Within r²SCAN+U, F8 Hf1 Mn2 (C2/m) is found to have a Mn-site V_zz of -3.21 ×10²¹ V/m², an EFG asymmetry (Mn) of 0.86, a size of the Mn NMR quadrupolar coupling C_Q of 25.6 MHz, a Mn NQR frequency ν_NQR (highest line) of 6.92 MHz, a Hf-site V_zz of 15.5 ×10²¹ V/m² and an EFG asymmetry (Hf) of 0.37.

Within DFT (r2SCAN), Sr2Ni15Zn2 (R-3m) is found to have a Sr-site V_zz of 5.02 ×10²¹ V/m², an EFG asymmetry (Sr) of 0.00, a size of the Sr NMR quadrupolar coupling C_Q of 37.0 MHz, a Sr NQR frequency ν_NQR (highest line) of 6.17 MHz, a Zn-site V_zz of 4.49 ×10²¹ V/m² and an EFG asymmetry (Zn) of 0.00.

Cl4 O1 Os1 Tl1 (C2/m) was studied in r²SCAN+rVV10, where its Tl-site V_zz equals 4.39 ×10²¹ V/m², its O-site V_zz equals 4.90 ×10²¹ V/m², its EFG asymmetry (O) equals 0.05, its size of the O NMR quadrupolar coupling C_Q equals 3.03 MHz and its O NQR frequency ν_NQR (highest line) equals 0.909 MHz.

Within r²SCAN+rVV10, Br2 Cl1 Rb1 Sn1 (I4/mcm) is found to have a Br-site V_zz of 20.5 ×10²¹ V/m², an EFG asymmetry (Br) of 0.01, a size of the Br NMR quadrupolar coupling C_Q of 153 MHz, a Br NQR frequency ν_NQR (highest line) of 76.4 MHz, a Cl-site V_zz of 10.2 ×10²¹ V/m² and an EFG asymmetry (Cl) of 0.00.

ThP7 (P212121) was studied in DFT (r2SCAN), where its Th-site V_zz equals 14.5 ×10²¹ V/m², its EFG asymmetry (Th) equals 0.55, its size of the Th NMR quadrupolar coupling C_Q equals 1089 MHz and its Th NQR frequency ν_NQR (highest line) equals 310 MHz.

sodium sulfate (Na2SO4) (Cmcm) was studied in DFT (r2SCAN), where its S-site V_zz equals -0.54 ×10²¹ V/m², its EFG asymmetry (S) equals 0.47, its size of the S NMR quadrupolar coupling C_Q equals 0.910 MHz and its S NQR frequency ν_NQR (highest line) equals 0.472 MHz.

Within DFT (r2SCAN), Cu1 Ir3 (C2/m) is found to have a Cu-site V_zz of -0.86 ×10²¹ V/m², a size of the Cu NMR quadrupolar coupling C_Q of 4.57 MHz and a Cu NQR frequency ν_NQR (highest line) of 2.29 MHz.

Within DFT (r2SCAN), B2 In1 Rh5 Y2 (P4/mbm) is found to have an Y-site V_zz of 8.17 ×10²¹ V/m², an EFG asymmetry (Y) of 0.44, an In-site V_zz of 9.64 ×10²¹ V/m², an EFG asymmetry (In) of 0.00, a size of the In NMR quadrupolar coupling C_Q of 180 MHz and an In NQR frequency ν_NQR (highest line) of 30.0 MHz.

Within DFT (r2SCAN), Na2 Ni1 S1 Se1 (Cmc21) is found to have a Ni-site V_zz of -12.4 ×10²¹ V/m², an EFG asymmetry (Ni) of 0.00, a size of the Ni NMR quadrupolar coupling C_Q of 48.6 MHz, a Ni NQR frequency ν_NQR (highest line) of 24.3 MHz, a Se-site V_zz of -13.6 ×10²¹ V/m² and an EFG asymmetry (Se) of 0.06.

dittmarite-type NH4MnPO4·H2O was studied in r²SCAN+U+rVV10, where its N-site V_zz equals 1.05 ×10²¹ V/m², its EFG asymmetry (N) equals 0.81, its size of the N NMR quadrupolar coupling C_Q equals 0.521 MHz, its N NQR frequency ν_NQR (highest line) equals 0.496 MHz, its Mn-site V_zz equals 0.90 ×10²¹ V/m² and its EFG asymmetry (Mn) equals 0.89.

O6 Sc3 Zr1 (P21/m) was studied in DFT (r2SCAN), where its Zr-site V_zz equals 2.05 ×10²¹ V/m², its EFG asymmetry (Zr) equals 0.83, its size of the Zr NMR quadrupolar coupling C_Q equals 8.73 MHz and its Zr NQR frequency ν_NQR (highest line) equals 2.38 MHz.

Within r²SCAN+rVV10, Eu1 I6 Sr2 (C2/m) is found to have a Sr-site V_zz of 1.12 ×10²¹ V/m², an EFG asymmetry (Sr) of 0.07, a size of the Sr NMR quadrupolar coupling C_Q of 8.27 MHz, a Sr NQR frequency ν_NQR (highest line) of 1.38 MHz, a Eu-site V_zz of 2.21 ×10²¹ V/m² and an EFG asymmetry (Eu) of 0.08.

I6 Na1 Rb2 U1 (P21/c) was studied in r²SCAN+U, where its Rb-site V_zz equals -1.17 ×10²¹ V/m², its EFG asymmetry (Rb) equals 0.25, its size of the Rb NMR quadrupolar coupling C_Q equals 3.78 MHz, its Rb NQR frequency ν_NQR (highest line) equals 1.91 MHz, its Na-site V_zz equals 0.137 ×10²¹ V/m² and its EFG asymmetry (Na) equals 0.95.

ordered Fr2Te0.5Se0.5 (P4/mmm) was studied in r²SCAN+rVV10, where its Fr-site V_zz equals 4.76 ×10²¹ V/m², its EFG asymmetry (Fr) equals 0.48, its Te-site V_zz equals 1.19 ×10²¹ V/m², its EFG asymmetry (Te) equals 0.00, its Se-site V_zz equals -0.60 ×10²¹ V/m² and its EFG asymmetry (Se) equals 0.00.

Within r²SCAN+U, lanthanum nickel manganite (La2NiMnO6) (P21/c) is found to have a La-site V_zz of -9.99 ×10²¹ V/m², an EFG asymmetry (La) of 0.16, a size of the La NMR quadrupolar coupling C_Q of 49.8 MHz, a La NQR frequency ν_NQR (highest line) of 10.6 MHz, a Ni-site V_zz of 0.062 ×10²¹ V/m² and an EFG asymmetry (Ni) of 0.90.

Within DFT (r2SCAN), Co1 Fe3 Mo2 (P63/mmc) is found to have a Co-site V_zz of -5.16 ×10²¹ V/m², an EFG asymmetry (Co) of 0.00, a size of the Co NMR quadrupolar coupling C_Q of 52.4 MHz and a Co NQR frequency ν_NQR (highest line) of 11.2 MHz.